First-principles data

formula	symmetry	method	result
tetragonal Ru₂CaP₂	#139	r2SCAN	electron phonon coupling lambda 0.29; three lowest branches share of lambda 45 %; superconducting temperature 0.00 K; superconducting temperature anisotropic 0.00 K; Sommerfeld coefficient with phonon enhancement 3.8 mJ/(K² mol of formula units); states of both spins at Fermi level 0.25 per eV per atom
orthorhombic Pt₂W	#71	r2SCAN	electron phonon coupling lambda 0.52; three lowest branches share of lambda 48 %; superconducting temperature 1.3 K; superconducting temperature anisotropic 2.5 K; superconducting temperature by McMillan's formula 1.5 K; superconducting temperature by Allen and Dynes formula 1.5 K
tetragonal FeMn₂B₂	#127	PBEsol	electron phonon coupling lambda (carriers by spin, minority) 0.45; transport electron phonon coupling (carriers by spin, minority) 0.46
Heusler InNi₂Mg	-	r2SCAN	electron phonon coupling lambda 0.24; three lowest branches share of lambda 53 %; superconducting temperature 0.00 K; superconducting temperature anisotropic 0.00 K; Sommerfeld coefficient with phonon enhancement 6.5 mJ/(K² mol of formula units); states of both spins at Fermi level 0.55 per eV per atom
orthorhombic Au₃Rb₂	#71	PBEsol + spin-orbit coupling	electron phonon coupling lambda 0.24; three lowest branches share of lambda 44 %; superconducting temperature 0.00 K; superconducting temperature anisotropic 0.00 K; Sommerfeld coefficient with phonon enhancement 3.1 mJ/(K² mol of formula units); states of both spins at Fermi level 0.21 per eV per atom
AlB2-type TaB2	P6/mmm	PBEsol + spin-orbit coupling	electron phonon coupling lambda 0.89; three lowest branches share of lambda 72 %; superconducting temperature 11 K; superconducting temperature anisotropic 12 K; superconducting temperature by McMillan's formula 13 K; superconducting temperature by Allen and Dynes formula 14 K
orthorhombic V₅B₆	#65	r2SCAN	electron phonon coupling lambda 0.24; three lowest branches share of lambda 14 %; superconducting temperature 0.00 K; superconducting temperature anisotropic 0.00 K; Sommerfeld coefficient with phonon enhancement 11 mJ/(K² mol of formula units); states of both spins at Fermi level 0.34 per eV per atom
La3Mg2Ag3In	Amm2	r2SCAN	electron phonon coupling lambda 0.65; three lowest branches share of lambda 31 %; superconducting temperature 1.9 K; superconducting temperature anisotropic 2.0 K; superconducting temperature by McMillan's formula 2.1 K; superconducting temperature by Allen and Dynes formula 2.2 K
hexagonal Al₂Pt₃Sr	#191	PBEsol + spin-orbit coupling	electron phonon coupling lambda 0.26; three lowest branches share of lambda 39 %; superconducting temperature 0.00 K; superconducting temperature anisotropic 0.00 K; Sommerfeld coefficient with phonon enhancement 4.5 mJ/(K² mol of formula units); states of both spins at Fermi level 0.25 per eV per atom
CaCuIn2	Cmcm	r2SCAN	electron phonon coupling lambda 0.26; three lowest branches share of lambda 27 %; superconducting temperature 0.00 K; superconducting temperature anisotropic 0.00 K; Sommerfeld coefficient with phonon enhancement 3.4 mJ/(K² mol of formula units); states of both spins at Fermi level 0.29 per eV per atom
hexagonal Zr₂CSb	#194	PBEsol + spin-orbit coupling	electron phonon coupling lambda 0.50; three lowest branches share of lambda 31 %; superconducting temperature 1.2 K; superconducting temperature anisotropic 1.4 K; superconducting temperature by McMillan's formula 1.5 K; superconducting temperature by Allen and Dynes formula 1.5 K